Calculated properties

[r2SCAN meta-GGA] Cs2GaH3P4O14 (P21/c): ratio of bulk to shear moduli (K/G) = 1.75, longitudinal sound velocity vL = 3.98 km/s, shear-wave speed cs = 2.27 km/s, average speed of sound = 2.52 km/s, θ_Debye = 310 K, κ_min = 0.81 W m⁻¹ K⁻¹